orthorhombic PbSnSSe in Pmm2; LDA; volume of the conventional unit cell: 101.9 Å³; number of atoms in the cell: 4
hexagonal lanthanum(III) oxide; PBEsol; volume of the conventional unit cell (5 atoms): 79.81 Å³; volume per atom: 15.96 Å³
hexagonal MoNb$_{2}$CN$_{2}$ in P$\bar{6}$m2; MACE-MPA-0 (machine-learned potential); volume of the conventional unit cell (Z = 1): 65.19 Å³
HgTe in P3221; r2SCAN+D3(BJ); volume of the conventional unit cell (6 atoms): 187.3 Å³; volume per atom: 31.21 Å³
ScAlB4 in Pmmm; PBE; volume of the conventional unit cell: 55.39 Å³; number of atoms in the cell: 6
cubic rubidium auride in Fm$\bar{3}$m; r2SCAN; volume of the conventional unit cell: 337.4 Å³; number of formula units Z: 4
Hg3ZnS4 in Amm2; HSE06; volume of the conventional unit cell: 390.2 Å³; number of atoms in the cell: 16; volume per atom: 24.39 Å³
6H-carborundum; Tersoff (force field); volume of the conventional unit cell: 117.6 Å³; number of atoms in the cell: 12
tetragonal AgCu$_{2}$GaTe$_{4}$ in I$\bar{4}$2m; SevenNet-0 (machine-learned potential); volume of the conventional unit cell (16 atoms): 455.2 Å³
Ti3OsGa5 in P-62m; r2SCAN; volume of the conventional unit cell (Z = 1): 142.1 Å³; volume per atom: 15.79 Å³
Mo2WAl in Imm2; r2SCAN; volume of the conventional unit cell: 123.7 Å³; number of formula units Z: 2
monoclinic TiMn$_{2}$P$_{12}$ in C2/c; r2SCAN; volume of the conventional unit cell (60 atoms): 894.6 Å³; volume per atom: 14.91 Å³
Cu2ZnSiTe4 in I-42m; LDA; volume of the conventional unit cell: 401.1 Å³; number of atoms in the cell: 16
trigonal Ba$_{2}$SrSn$_{3}$O$_{9}$ in P$\bar{3}$m1; PBE+D3(BJ); volume of the conventional unit cell: 216.2 Å³; number of formula units Z: 1
Hg2AsI in R3m; LDA; volume of the conventional unit cell (hexagonal axes, 12 atoms): 384.5 Å³
InI2F in P63/mmc; r2SCAN+rVV10; volume of the conventional unit cell (Z = 2): 247.4 Å³